First-principles data

BaP2 (C2/m)
functional: HSE06
calculated band gap: 0.38 eV

Mg2TeSO8 (P-4m2)
functional: HSE06
calculated band gap: 5.19 eV

CuIn0.733Rh0.267O2 (R-3m), random solid solution
functional: HSE06
calculated band gap: 2.08 eV

Cu3NbS4 (I-42m), on the lattice of Cu3NbSe4
functional: M05-2X
calculated band gap: 4.16 eV

Ta2Li (P21/m), at 15 GPa
functional: r2SCAN+SOC
calculated band gap: 0.00 eV

BaLi2SiTe4 (I-42m)
functional: DD-r2SCANH with spin-orbit coupling
calculated band gap: 1.83 eV

monoclinic CdO6Sr2W
functional: HSE06
calculated band gap: 4.74 eV

Hg2Zn2OF6 (Fd-3m)
functional: HSE06
calculated band gap: 2.57 eV